Computed values

| Formula | Symmetry | Method | Result |
|---|---|---|---|
| C$_{11}$H$_{16}$N$_2$O$_4$S | P2$_1$, No. 4 | r²SCAN+SOC | valence-band spin splitting 0.00 meV; spin-splitting energy ΔE (CB) 0.00 meV |
| L12 Mn$_3$Ge | - | DFT (r2SCAN) | phonon free energy F$_{ph}$(50 K) 34 meV per atom; phonon free energy F$_{ph}$(100 K) 31 meV per atom; phonon free energy F$_{ph}$(200 K) 16 meV per atom; phonon free energy F$_{ph}$(298 K) -10 meV per atom; phonon free energy F$_{ph}$(600 K) -134 meV per atom; phonon free energy F$_{ph}$(1000 K) -356 meV per atom |
| Ag1 Cu1 Hg1 Si1 Te4 | I$\bar{4}$, No. 82 | DFT-PBEsol | G$_{VRH}$ 18.36 GPa; aggregate Young's modulus Y (VRH) 49.31 GPa; highest Γ-point phonon frequency of the simulation cell 341.5 1/cm; alloy formation enthalpy from the I$\bar{4}$2m parent compounds Cu$_2$HgSiTe$_4$ and Ag$_2$HgSiTe$_4$ -0.527 meV per atom; polycrystalline Poisson's ratio ν (Hill average) 0.343; polycrystalline longitudinal sound velocity 3.427 km/s |
| Ba1 Bi2 Hf1 | R$\bar{3}$m, No. 166 | DFT (r2SCAN) | lowest q = 0 optical phonon frequency ν$_{opt}$ (minus sign if imaginary) 71.08 1/cm |